Computed values

r²SCAN predicts that Y3Cu4Ge2Si2 (Immm) (remark: metallic, and in good metals electrons carry most of the heat) has a bulk/shear modulus ratio of 1.42, a longitudinal sound velocity of 5.77 km s⁻¹, a shear sound velocity of 3.48 km s⁻¹, an average acoustic velocity of 3.84 km s⁻¹, a Debye temperature (Θ_D) of 444 K and a minimum lattice thermal conductivity κ_min of 1.1 W m⁻¹ K⁻¹.

r2SCAN+rVV10 predicts that C8H24Ge4MnN2S10 (I-4) has a bulk/shear modulus ratio of 1.97, a longitudinal sound velocity of 3.75 km s⁻¹, a shear sound velocity of 2.06 km s⁻¹, an average acoustic velocity of 2.30 km s⁻¹, a Debye temperature (Θ_D) of 293 K and a minimum lattice thermal conductivity κ_min of 0.80 W m⁻¹ K⁻¹.

r²SCAN gives TiGaAl (I41/amd) (remark: metallic, and in good metals electrons carry most of the heat) a bulk/shear modulus ratio of 1.41, a longitudinal sound velocity of 6.65 km s⁻¹, a shear sound velocity of 4.02 km s⁻¹, an average acoustic velocity of 4.44 km s⁻¹, a Debye temperature (Θ_D) of 530 K and a minimum lattice thermal conductivity κ_min of 1.3 W m⁻¹ K⁻¹.

r2SCAN+rVV10 gives C16H20Co3N14O12 (P-1) a bulk/shear modulus ratio of 2.03, a longitudinal sound velocity of 4.38 km s⁻¹, a shear sound velocity of 2.39 km s⁻¹, an average acoustic velocity of 2.66 km s⁻¹, a Debye temperature (Θ_D) of 372 K and a minimum lattice thermal conductivity κ_min of 1.1 W m⁻¹ K⁻¹.

r²SCAN predicts that Sc4Sn2N (I4/mmm) (remark: metallic, and in good metals electrons carry most of the heat) has a bulk/shear modulus ratio of 1.88, a longitudinal sound velocity of 5.51 km s⁻¹, a shear sound velocity of 3.07 km s⁻¹, an average acoustic velocity of 3.42 km s⁻¹, a Debye temperature (Θ_D) of 372 K and a minimum lattice thermal conductivity κ_min of 0.87 W m⁻¹ K⁻¹.

r²SCAN gives MnRu6Ga5 (Cmmm) (remark: metallic, and in good metals electrons carry most of the heat) a bulk/shear modulus ratio of 2.02, a longitudinal sound velocity of 5.97 km s⁻¹, a shear sound velocity of 3.26 km s⁻¹, an average acoustic velocity of 3.64 km s⁻¹, a Debye temperature (Θ_D) of 456 K and a minimum lattice thermal conductivity κ_min of 1.2 W m⁻¹ K⁻¹.

r²SCAN predicts that AgInGa (F-43m) (remark: metallic, and in good metals electrons carry most of the heat) has a bulk/shear modulus ratio of 4.83, a longitudinal sound velocity of 3.26 km s⁻¹, a shear sound velocity of 1.31 km s⁻¹, an average acoustic velocity of 1.49 km s⁻¹, a Debye temperature (Θ_D) of 158 K and a minimum lattice thermal conductivity κ_min of 0.42 W m⁻¹ K⁻¹.

r²SCAN predicts that Na2Pd(NO2)4 (Pna21) has a bulk/shear modulus ratio of 2.16, a longitudinal sound velocity of 3.86 km s⁻¹, a shear sound velocity of 2.06 km s⁻¹, an average acoustic velocity of 2.30 km s⁻¹, a Debye temperature (Θ_D) of 291 K and a minimum lattice thermal conductivity κ_min of 0.80 W m⁻¹ K⁻¹.

r2SCAN+rVV10 gives C18H19N (C2) a bulk/shear modulus ratio of 2.35, a longitudinal sound velocity of 3.67 km s⁻¹, a shear sound velocity of 1.91 km s⁻¹, an average acoustic velocity of 2.14 km s⁻¹, a Debye temperature (Θ_D) of 309 K and a minimum lattice thermal conductivity κ_min of 0.98 W m⁻¹ K⁻¹.

r²SCAN predicts that Ca2Rh3AlSi4 (P-4m2) (remark: metallic, and in good metals electrons carry most of the heat) has a bulk/shear modulus ratio of 3.16, a longitudinal sound velocity of 5.84 km s⁻¹, a shear sound velocity of 2.76 km s⁻¹, an average acoustic velocity of 3.10 km s⁻¹, a Debye temperature (Θ_D) of 360 K and a minimum lattice thermal conductivity κ_min of 0.96 W m⁻¹ K⁻¹.

r2SCAN+U gives BaSr2FeO5 (Immm) a bulk/shear modulus ratio of 2.69, a longitudinal sound velocity of 5.39 km s⁻¹, a shear sound velocity of 2.69 km s⁻¹, an average acoustic velocity of 3.01 km s⁻¹, a Debye temperature (Θ_D) of 365 K and a minimum lattice thermal conductivity κ_min of 0.99 W m⁻¹ K⁻¹.

r2SCAN+rVV10 gives PtC4O2N2H10Cl2 (P-1) a bulk/shear modulus ratio of 2.04, a longitudinal sound velocity of 2.91 km s⁻¹, a shear sound velocity of 1.59 km s⁻¹, an average acoustic velocity of 1.77 km s⁻¹, a Debye temperature (Θ_D) of 242 K and a minimum lattice thermal conductivity κ_min of 0.71 W m⁻¹ K⁻¹.

r2SCAN+U predicts that Ca2Fe2O7 (Imma) has a bulk/shear modulus ratio of 1.65, a longitudinal sound velocity of 8.01 km s⁻¹, a shear sound velocity of 4.64 km s⁻¹, an average acoustic velocity of 5.15 km s⁻¹, a Debye temperature (Θ_D) of 688 K and a minimum lattice thermal conductivity κ_min of 1.9 W m⁻¹ K⁻¹.

r²SCAN gives SrMnGe (P4/nmm) a bulk/shear modulus ratio of 1.31, a longitudinal sound velocity of 4.37 km s⁻¹, a shear sound velocity of 2.69 km s⁻¹, an average acoustic velocity of 2.97 km s⁻¹, a Debye temperature (Θ_D) of 306 K and a minimum lattice thermal conductivity κ_min of 0.65 W m⁻¹ K⁻¹.

r²SCAN predicts that La3Ag2Sn4 (C2/m) (remark: metallic, and in good metals electrons carry most of the heat) has a bulk/shear modulus ratio of 1.93, a longitudinal sound velocity of 3.86 km s⁻¹, a shear sound velocity of 2.14 km s⁻¹, an average acoustic velocity of 2.38 km s⁻¹, a Debye temperature (Θ_D) of 234 K and a minimum lattice thermal conductivity κ_min of 0.50 W m⁻¹ K⁻¹.

r²SCAN predicts that Sr5In4Al (P4/mmm) (remark: metallic, and in good metals electrons carry most of the heat) has a bulk/shear modulus ratio of 1.59, a longitudinal sound velocity of 3.50 km s⁻¹, a shear sound velocity of 2.05 km s⁻¹, an average acoustic velocity of 2.27 km s⁻¹, a Debye temperature (Θ_D) of 211 K and a minimum lattice thermal conductivity κ_min of 0.41 W m⁻¹ K⁻¹.

r²SCAN gives Li3RuO4 (P2/c) a bulk/shear modulus ratio of 1.54, a longitudinal sound velocity of 6.54 km s⁻¹, a shear sound velocity of 3.86 km s⁻¹, an average acoustic velocity of 4.27 km s⁻¹, a Debye temperature (Θ_D) of 615 K and a minimum lattice thermal conductivity κ_min of 1.9 W m⁻¹ K⁻¹.

r²SCAN gives MgCd7O8 (P3m1) a bulk/shear modulus ratio of 5.59, a longitudinal sound velocity of 4.59 km s⁻¹, a shear sound velocity of 1.75 km s⁻¹, an average acoustic velocity of 1.98 km s⁻¹, a Debye temperature (Θ_D) of 236 K and a minimum lattice thermal conductivity κ_min of 0.72 W m⁻¹ K⁻¹.

r²SCAN gives BiZrSbO6 (P-31c) a bulk/shear modulus ratio of 2.23, a longitudinal sound velocity of 5.74 km s⁻¹, a shear sound velocity of 3.04 km s⁻¹, an average acoustic velocity of 3.40 km s⁻¹, a Debye temperature (Θ_D) of 421 K and a minimum lattice thermal conductivity κ_min of 1.1 W m⁻¹ K⁻¹.

r²SCAN gives Au2ZnAl6 (Immm) (remark: metallic, and in good metals electrons carry most of the heat) a bulk/shear modulus ratio of 2.08, a longitudinal sound velocity of 5.20 km s⁻¹, a shear sound velocity of 2.81 km s⁻¹, an average acoustic velocity of 3.14 km s⁻¹, a Debye temperature (Θ_D) of 358 K and a minimum lattice thermal conductivity κ_min of 0.88 W m⁻¹ K⁻¹.

r²SCAN predicts that Sr2RhPdGa4 (Amm2) (remark: metallic, and in good metals electrons carry most of the heat) has a bulk/shear modulus ratio of 2.14, a longitudinal sound velocity of 3.88 km s⁻¹, a shear sound velocity of 2.08 km s⁻¹, an average acoustic velocity of 2.32 km s⁻¹, a Debye temperature (Θ_D) of 249 K and a minimum lattice thermal conductivity κ_min of 0.58 W m⁻¹ K⁻¹.

r²SCAN gives Y4ON3 (Pm-3m) (remark: metallic, and in good metals electrons carry most of the heat) a bulk/shear modulus ratio of 1.36, a longitudinal sound velocity of 7.52 km s⁻¹, a shear sound velocity of 4.58 km s⁻¹, an average acoustic velocity of 5.06 km s⁻¹, a Debye temperature (Θ_D) of 619 K and a minimum lattice thermal conductivity κ_min of 1.6 W m⁻¹ K⁻¹.

r²SCAN predicts that KOs2O6 (P-1) (remark: metallic, and in good metals electrons carry most of the heat) has a bulk/shear modulus ratio of 1.72, a longitudinal sound velocity of 4.87 km s⁻¹, a shear sound velocity of 2.79 km s⁻¹, an average acoustic velocity of 3.09 km s⁻¹, a Debye temperature (Θ_D) of 398 K and a minimum lattice thermal conductivity κ_min of 1.1 W m⁻¹ K⁻¹. In the lab, KOs2O6 (β-pyrochlore, Fd-3m) shows a Debye temperature of 280 K.

r²SCAN gives CuBC4N4 (P-43m) a bulk/shear modulus ratio of 9.23, a longitudinal sound velocity of 6.41 km s⁻¹, a shear sound velocity of 1.97 km s⁻¹, an average acoustic velocity of 2.25 km s⁻¹, a Debye temperature (Θ_D) of 267 K and a minimum lattice thermal conductivity κ_min of 0.92 W m⁻¹ K⁻¹.